According to rSCAN, the Hf-Cr-Ru-Al compound HfCrRuAl (#216) ((111) biaxial strain, ε = +0.8%) has a total magnetic moment per atom of 0.75 Bohr magnetons per atom. According to r²SCANh, Ba3BiN (P63/mmc) has a total magnetic moment per atom of 0.00 Bohr magnetons per atom. At the r²SCAN+rVV10 level, the Ba-Sn compound Ba2Sn (#62) shows a total magnetic moment per atom of 0.00 Bohr magnetons per atom. According to r²SCAN+rVV10, CsCl-type cobalt monosilicide (#221) has a total magnetic moment per atom of 0.46 Bohr magnetons per atom. At the LDA level, LuFeNO (#123) (↑↑ spin arrangement) shows a total magnetic moment per atom of 0.93 Bohr magnetons per atom. At the HSE06+D3(BJ) level, zirconium vanadium bromide (ZrVBr6) (#162) (pressure: 4.5 GPa) shows a total magnetic moment per atom of 0.00 Bohr magnetons per atom. According to r²SCAN, AmOF (#166) has a total magnetic moment per atom of 0.00 Bohr magnetons per atom. According to r²SCAN, barium cobalt silicide (BaCo2Si2) (#139) has a total magnetic moment per atom of 0.00 Bohr magnetons per atom. At the PBEsol level, the (10-10) surface plane of Ni-Al compound Ni5Al (#189) (thickness t = 11.2 Å) shows a total magnetic moment per atom of 0.22 Bohr magnetons per atom. According to r²SCAN+U, CaGe2VO6 (#15) has a total magnetic moment per atom of 0.00 Bohr magnetons per atom. At the r²SCAN+U level, Na4NiO3 (Cc) (remark: the magnetic order is undecided) shows a total magnetic moment per atom of 0.00 Bohr magnetons per atom. According to r²SCAN, lithium scandium uranium sulfide (Li2ScUS4) (#10) has a total magnetic moment per atom of 0.38 Bohr magnetons per atom. According to AM05, the Fe-Ir compound FeIr7 (#225) (remark: not the ground state) has a total magnetic moment per atom of 0.42 Bohr magnetons per atom. According to HISS, the Mn-Co-Pd-Ni compound MnCoPd2Ni2 (#10) (uniaxial strain ∥ [010]: +1.5%, transverse dimensions constant) (remark: doubtful: it relaxed to a cell whose proportions differ from the given one's by over 8%) has a total magnetic moment per atom of 1.54 Bohr magnetons per atom. At the PBEsol+SOC level, the Co-Ni compound Co5Ni3 (#65) (+1.5% [100] uniaxial strain) shows a total magnetic moment per atom of 1.28 Bohr magnetons per atom. According to OFR2, A15 trichromium silicide has a total magnetic moment per atom of 0.00 Bohr magnetons per atom. At the r²SCAN level, SrAl2Si3S10 (#124) shows a total magnetic moment per atom of 0.00 Bohr magnetons per atom. At the r²SCAN level, Pd5AgTe (P4/mmm) shows a total magnetic moment per atom of 0.00 Bohr magnetons per atom. According to r²SCAN, the Zr-Nb-Co-Sn compound Zr2NbCo6Sn3 (#71) has a total magnetic moment per atom of 0.58 Bohr magnetons per atom. According to LDA, the (101) surface plane of calcium lanthanum cobalt arsenide (CaLaCo4As4) (#123) (thickness t = 14.8 Å) has a total magnetic moment per atom of 0.16 Bohr magnetons per atom. According to r²SCAN, lanthanum palladium hydride (La2Pd6H) (#225) has a total magnetic moment per atom of 0.00 Bohr magnetons per atom. At the r²SCAN+U level, V(PO4)F (vanadium fluorophosphate) (#15) shows a total magnetic moment per atom of 0.14 Bohr magnetons per atom. At the BLYP level, zircon gadolinium vanadate (remark: in its own antiferromagnetic order) shows a total magnetic moment per atom of 0.00 Bohr magnetons per atom. According to r²SCAN, Sc10Ti4N15 (C2/m) has a total magnetic moment per atom of 0.00 Bohr magnetons per atom.